WMoN2 [Pmma]; DFT (PBE) (remark: doubtful: the cells may differ in a second way, such as a distortion that only some of them made, so their differences needn't come from the stated change); unit-cell volume 81.13 Å³; number of atoms in the cell 8
orthorhombic CuVSe₃ [Pnma]; r2SCAN+D4; unit-cell volume 402.4 Å³; number of atoms in the cell 20
orthorhombic Sr₄Zn₂Ge [Pnma]; r2SCAN meta-GGA; unit-cell volume (Z = 4) 900.5 Å³
tetragonal Zr₅VRu₄ [P4/mmm]; SevenNet-0 (machine-learned potential) (remark: not the ground state); unit-cell volume (Z = 1) 177.1 Å³; volume per atom 17.71 Å³
monoclinic Cs₂AlGaS₄ [C2]; DFT (PBEsol); unit-cell volume (16 atoms) 543.3 Å³
monoclinic PtAg₂Cu₃ [P2/m]; optB86b-vdW; unit-cell volume (6 atoms) 84.67 Å³
TiPd3Zn2H [P4/mmm]; r2SCAN meta-GGA; unit-cell volume 88.20 Å³; number of formula units Z 1
Ba2PdGe [P21/m]; DFT (PBEsol); unit-cell volume (8 atoms) 245.8 Å³; volume per atom 30.72 Å³
tetragonal Cd₂SiTe₄ [I4̄]; r2SCAN meta-GGA; unit-cell volume (Z = 2) 464.5 Å³
HfVGe [I4/mmm]; r2SCAN meta-GGA; unit-cell volume 197.2 Å³; number of formula units Z 4; volume per atom 16.43 Å³
monoclinic HfPtS₂Se₂ [Pm]; PBE+D3(BJ); unit-cell volume 125.6 Å³; number of atoms in the cell 6; volume per atom 20.94 Å³
orthorhombic Tl₂Pd₃(P₂O₇)₂ [Imma]; r2SCAN meta-GGA; unit-cell volume 1416 Å³; number of formula units Z 4
tetragonal Zr₂GaSb₃ [P4̄m2]; SCAN; unit-cell volume 133.2 Å³; number of formula units Z 1
monoclinic PbHfGeO₅ [C2/c]; r2SCAN meta-GGA; unit-cell volume (32 atoms) 456.0 Å³
rhombohedral Cs₂Zn₈O₉ [R3̄m]; r2SCAN+rVV10; unit-cell volume (hexagonal axes, Z = 3) 873.2 Å³
monoclinic TlNpS₂F [P2₁/m]; r2SCAN+rVV10; unit-cell volume 257.7 Å³; number of atoms in the cell 10